Simulation summary

Formula, Space group, Theory, Remark, Result
monoclinic NiTc2O5, "Cc, #9", r2SCAN+U, -, magnetic moment per formula unit 2.0 μB
tetragonal ScRh2Al, "P4/mmm, #123", r2SCAN, -, total spin moment 0.00 μB/formula unit
TiMo4Ga2, P2/m, r2SCAN, -, magnetic moment 0.00 μB/formula unit
KLiMgSiS4, Pca21, r2SCAN+rVV10, -, net moment 0.00 μB/formula unit
rhombohedral BiI3, -, r2SCAN+rVV10, -, net moment 0.00 μB per formula unit
trigonal SrCa2P2, "P-3m1, #164", HSE06, -, magnetic moment 0.00 μB per formula unit
ThRhP, P-6m2, r2SCAN, -, total magnetic moment 0.00 μB per formula unit
CoAu3, R-3m, r2SCAN, another spin order may be lower, magnetic moment per formula unit 2.06 μB
rhombohedral CaMn3SiGe3O12, "R-3, #148", PBEsol, not the ground state, magnetic moment 15.0 μB per formula unit
rhombohedral Ca2Au17, "R-3m, #166", r2SCAN+rVV10, -, total magnetic moment 0.00 μB/formula unit
orthorhombic InTe2, "Cmcm, #63", r2SCAN+rVV10, -, total spin moment 0.00 μB/formula unit
trigonal Hf4AsN4Te, "P-3m1, #164", r2SCAN, -, magnetic moment per formula unit 0.00 μB
MoNiAl, P-6m2, r2SCAN, doubtful; another spin order may be lower, net magnetic moment per formula unit 0.93 μB
cubic MnCu3, "Pm-3m, #221", r2SCAN, not the ground state, total spin moment per formula unit 4.22 μB
hexagonal WO3, "P6_3, #173", r2SCAN, -, net moment 0.00 μB per formula unit
RuF2I2, Cmmm, rVV10, -, net magnetic moment per formula unit 0.00 μB
rammelsbergite (NiAs2), Pnnm, r2SCAN, -, total spin moment 0.00 μB per formula unit
monoclinic Cs3TmO3, "C2/m, #12", r2SCAN, 4f moments left out, magnetic moment 0.00 μB per formula unit
orthorhombic Pb4SeBr6, "Imm2, #44", r2SCAN+rVV10, -, net magnetic moment 0.00 μB/formula unit
trigonal Y4Ni4I, "P-3m1, #164", r2SCAN+rVV10, the magnetic order is undecided, magnetic moment 0.00 μB per formula unit
orthorhombic TlSO2Br, "Pmmn, #59", r2SCAN+rVV10, -, net magnetic moment 0.00 μB/formula unit
orthorhombic Sc2Ni2Pb, "Cmmm, #65", r2SCAN, -, magnetic moment per formula unit 0.00 μB
orthorhombic RuCo2Ni2Al5, "Amm2, #38", SOGGA, -, magnetic moment 0.33 μB per formula unit
cubic VAu3, "Pm-3m, #221", r2SCAN+rVV10, other calculations of this phase find no net moment, total spin moment 3.58 μB/formula unit
rhombohedral NaBa3NbO6, "R-3c, #167", r2SCAN, -, net moment per formula unit 0.00 μB
hexagonal InAlO3, "P6_3mc, #186", r2SCAN, -, total spin moment 0.00 μB per formula unit
trigonal BaSn2, "P-3m1, #164", r2SCAN, -, net moment 0.00 μB/formula unit
triclinic RhCd8Sn7Sb8As8, "P1, #1", r2SCAN+rVV10, -, magnetic moment 0.00 μB per formula unit
EuTmCuTe3, Cmcm, PBE, 4f moments left out, total magnetic moment 7.00 μB/formula unit
monoclinic PbSb3OSe2S2F, "C2/m, #12", r2SCAN+rVV10, -, total magnetic moment per formula unit 0.00 μB
orthorhombic Co2Cu4AgTi, "Pmm2, #25", PBEsol, another spin order may be lower, net magnetic moment 0.99 μB per formula unit
orthorhombic MgFePd2, "Pmmm, #47", MS-PBEl, not the ground state, total spin moment 3.52 μB/formula unit